Simulation summary

SevenNet-l3i5+D3(BJ) (machine-learned potential) run on K₂NaTiOF₅ [I4mm] finished: conventional cell volume = 294.2 Å³, number of formula units Z = 2, volume per atom = 14.71 Å³
LAK run on TiWVN₃ [Imm2] finished: conventional cell volume (Z = 2) = 117.0 Å³, volume per atom = 9.751 Å³
DFT (LDA) run on PdAuAl₂ [P4/mmm] finished: conventional cell volume (Z = 1) = 58.60 Å³
DFT-PBE run on La2PbGeO6 [I4/m] finished: conventional cell volume = 292.7 Å³, number of formula units Z = 2
r2SCAN+rVV10 run on caesium tetrachloromercurate [P2₁/m] finished: conventional cell volume = 475.0 Å³, number of formula units Z = 2
DFT-r2SCAN run on scheelite-type sodium dysprosium double tungstate [I4̄] finished: conventional cell volume (Z = 2) = 301.7 Å³, volume per atom = 12.57 Å³
DFT-PBEsol run on Sn3Zn2Te5 [R-3m] finished: conventional cell volume (hexagonal axes, 30 atoms) = 823.1 Å³, volume per atom = 27.44 Å³
r2SCAN+D3(BJ) run on C6H14AgN4O12 [P-1] finished: conventional cell volume = 335.3 Å³, number of atoms in the cell = 37
r2SCAN+rVV10 run on Cd7Te6I2 [P-4m2] finished: conventional cell volume (Z = 1) = 539.4 Å³
optB86b-vdW run on V₅RuGe₂ [P4̄m2] finished: conventional cell volume (8 atoms) = 105.2 Å³
DFT-r2SCAN run on CaY₂Zn₂ [P4/mbm] finished: conventional cell volume = 260.8 Å³, number of formula units Z = 2
DFT-HSE06 run on Mg₃MnO₄ [Pmmm] finished: conventional cell volume = 77.68 Å³, number of formula units Z = 1, volume per atom = 9.710 Å³
DFT-r2SCAN run on BaScZn₁₀ [Pmmm] finished: conventional cell volume = 210.8 Å³, number of formula units Z = 1, volume per atom = 17.57 Å³
DFT-r2SCAN run on LiGd₄H₃Cl₈ [Pm] finished: conventional cell volume (16 atoms) = 333.1 Å³
DFT-PBE run on TaNbRu2 [I4/mmm] finished: conventional cell volume = 127.8 Å³, number of formula units Z = 2
MACE-MPA-0 (machine-learned potential) run on Zr₂Nb₂AlGa [I4mm] finished: conventional cell volume = 935.7 Å³, number of formula units Z = 8